CdPtGeO5 (C2/c), Li on Cd's site; r2SCAN with HSE06 band edges (remark: further charges may be stable); ε(1-/0) − E$_{v}$: 0.57 eV; E$_{c}$ − ε(1-/0): 1.79 eV
CsCa$_{2}$W$_{2}$ReO$_{12}$ (C2/c); r2SCAN meta-GGA; average volume per atom: 15 Å³ per atom